Calculated properties

r2SCAN meta-GGA gives Ni$_5$CaN$_4$ [P4/m] a net spin moment of 0.0 μ_B/atom.
HSE06 hybrid DFT predicts that SmLiS$_2$ [R$\bar{3}$m] has a net spin moment of 1.2 μ_B/atom.